- Zn2CdRb2O4 [C2/m]: DFT-HSE06 calculated Eg 2.59 eV
- MnGdCsSe3 [Cmcm]: r2SCAN+rVV10 highest phonon frequency ω_max 263 cm-1, highest zone-centre LO frequency 263 cm-1, centroid of the phonon DOS 122 cm-1, Debye temperature from the mean lattice vibrational frequency 234 K, largest phonon band gap 10 cm-1, vibrational energy at 0 K 22.7 meV/atom
- TmRbO2 [R-3m]: DFT-r2SCAN static dielectric constant 13.9
- melilite-type Be2Pr2GeO7: DFT-r2SCAN static dielectric constant 11.0
- AlIn2ScO6 [R3], at 600 K: DFT-r2SCAN lattice thermal conductivity κL in the a direction 4.9 W/(m·K), κ_lat (b axis) 4.9 W/(m·K), κ_lat (c axis) 5.1 W/(m·K)
- B3 AlAs, electron carriers: HSE06 + spin-orbit coupling (S²σ/τ)_max at T = 300 K 8.3 ×10¹⁰ W/(m K² s), (S²σ/τ)_max at T = 600 K 23 ×10¹⁰ W/(m K² s), (S²σ/τ)_max at T = 900 K 46 ×10¹⁰ W/(m K² s)
- Nb6PbSi [F4132]: DFT-r2SCAN V/N 18.0 A^3/atom
- RuNaOBr4 [C2/m]: r2SCAN+rVV10 barrier height for layer gliding 4.92 meV/Å^2, energy barrier for interlayer sliding at the more resistant gap if two exist 4.92 meV/Å^2
- InZnBa3 [Cmcm]: r2SCAN+rVV10 width of the energy range where the principal components of Re ε differ in sign 0.00 eV, mean imaginary part of the interband dielectric function from 800 to 2500 nm 31
- LaSr12Ba3 [P4/mmm]: DFT-r2SCAN Ba-5d N(EF) per eV per Ba atom 1.03, Sr-4d N(EF) per eV per Sr atom 0.78, La-5d N(EF) per eV per La atom 2.06, La-4f N(EF) per eV per La atom 0.069
- Co5Fe6WY [Imm2]: DFT-r2SCAN calculated Eg 0.00 eV
- post-perovskite IrNaO3: DFT-r2SCAN V/N 11.2 A^3/atom
- Ga3ScN4 [Cm], vacant Sc site (Va_Sc), in the growth that favours it most: r2SCAN with HSE06 band edges (remark: further charges may be stable) defect formation energy at mid-gap 6.00 eV
- HgLiCsS2 [Cmme]: r2SCAN+rVV10 Cs 5p orbital occupancy per atom 6.0, normalized first moment of the occupied Cs 5p projected density of states about the VBM -7.74 eV, Hg 5d orbital occupancy per atom 9.9, normalized first moment of the occupied Hg 5d projected density of states about the VBM -6.59 eV, S 3p orbital occupancy per atom 5.1, normalized first moment of the occupied S 3p projected density of states about the VBM -1.22 eV
- ScCu2Zn2Ga2 [C2/m]: DFT-r2SCAN E_form -0.25 eV atom⁻¹
- AuCa2Ge2Si [Fmmm]: DFT-r2SCAN calculated Eg 0.00 eV
- HgCd7Se7Te [Cm], neutral vacant Cd site (Va_Cd) (site 2 of 7), 32-atom cell: DFT-HSE06 calculated largest Eg near the Fermi energy 1.156 eV, calculated HOMO-LUMO gap 0.000 eV
- InZn2LiO4 [I-42m]: DFT-HSE06 calculated direct band gap 2.715 eV, hole effective mass (harmonic mean over directions) 0.817 m_e, Hill-averaged shear modulus GH 36.66 GPa, aggregate Young's modulus Y (VRH) 98.49 GPa, second-order elastic constant C11 120.7 GPa, second-order elastic constant C12 93.96 GPa
- MgNaSbCl6 [P-31c]: r2SCAN+rVV10 Vzz(Na) -0.021 ×10²¹ V/m², quadrupole asymmetry parameter for sodium 0.00, magnitude of the Na quadrupole coupling constant 0.052 MHz, Na NQR frequency ν_NQR (highest line) 0.026 MHz, Vzz(Mg) 0.02 ×10²¹ V/m², quadrupole asymmetry parameter for magnesium 0.00
- Nb3CSb [Cmcm]: DFT-r2SCAN (remark: metallic, and in good metals electrons carry most of the heat) bulk-to-shear modulus ratio 2.35, speed of longitudinal sound waves 5.67 km s⁻¹, transverse wave speed cT 2.96 km s⁻¹, mean sound speed 3.31 km s⁻¹, Debye temperature (ΘD) 388 K, κL,min 1.0 W/(m·K)
- MnNi5 [Cmmm]: DFT-r2SCAN abs. cross section per particle volume (small sphere in water, 400–700 nm) 14 μm²/μm³, abs. cross section per particle volume (small sphere in water, 700–1350 nm) 4.2 μm²/μm³
- In2Zn2NiPdNb2 [P-4m2]: vdW-DF-cx E_form 0.01 eV atom⁻¹
- Ga3In3As2Sb4 [P3m1], neutral As antisite on the Ga site (As_Ga) (site 1 of 3), 36-atom cell: DFT-r2SCAN mean radial displacement of the defect's first coordination shell (positive outward) 0.126 angstrom, largest displacement magnitude among host-lattice atoms 0.127 angstrom
- alpha-quartz SiO2 [P3221], As on Si's site next to C on O's site: DFT-HSE06 (remark: As_Si–C_O(+1) can rearrange into a lower defect; As_Si–C_O can rearrange into a lower defect) pair binding energy for (As_Si-C_O)^{+} from As_Si^{+} + C_O^{0} (> 0 is attractive) 1.89 eV
- Ba2NpO2(PO4)2 [C2/m]: r2SCAN+U V/N 15.6 A^3/atom
- Ca6As3O2 [I4/mmm]: DFT-r2SCAN closest Ca–O contact distance 2.25 angstrom, closest Ca–As contact distance 3.00 angstrom
- Al2Te4O11 [P2_1/c]: DFT-r2SCAN hole mass 19° off the bc-plane normal 1.2 m_e, hole effective mass at 19° from the c axis 5.4 m_e, hole mass along the b-axis 10 m_e
- half-Heusler PtTiGe, -3% biaxial strain in the (110) plane: DFT-PBEsol min. optical phonon freq. at Γ (imag. as negative) 199.8 cm-1, orientationally averaged electronic relative permittivity εr,∞ 19.01, long-wavelength refractive index n∞ averaged over polarisation directions 4.360
- Rb2BO3 [P6_3/mmc]: DFT-r2SCAN Vzz(B) 2.67 ×10²¹ V/m², quadrupole asymmetry parameter for boron 0.00, magnitude of the B quadrupole coupling constant 2.62 MHz, B NQR frequency ν_NQR (highest line) 1.31 MHz, Vzz(O) 5.64 ×10²¹ V/m², quadrupole asymmetry parameter for oxygen 0.76
- CrV [Pm-3m]: DFT-HSE06 (remark: doubtful: it includes the strain energy of another functional's geometry) E_form 0.43 eV atom⁻¹
- Pb(111) on Sr-ended SrHfO3(101) (orthorhombic perovskite structure): r2SCAN+rVV10 interface distance d_int 2.93 angstrom
- Sn2Fe3 [Pnma]: DFT-r2SCAN E_form 0.09 eV atom⁻¹